Q: What does r²SCAN+U give for FeVO4 (space group Cc)?
A: The largest altermagnetic band splitting is 0.58 eV, the average altermagnetic (AM) splitting of opposite-spin bands is 0.087 eV and the stabilization energy of the best altermagnetic state over the best non-altermagnetic state is 7.5 meV per magnetic atom.